Calculated properties

[r²SCAN with HSE06 band edges] gamma-Ba4Ta2O9 (P63/m), F(O) defect, Wyckoff position 6h (0.47, 0.05, 0.25): ZPL position for hole capture by a center of charge 0 = 4.43 eV, E_rel (h⁺ capture at q = 0) = 1.46 eV, average phonon energy ⟨ħω⟩ for hole trapping at a defect of charge 0 = 56 meV, HR factor S, lower limit (h⁺ capture, charge state 0) = 25.9, crossing-point barrier for nonradiative multiphonon hole capture by the center in charge state 0 = 1.51 eV, photoluminescence peak energy for radiative recombination of a valence-band hole with the defect in charge state 0 = 2.97 eV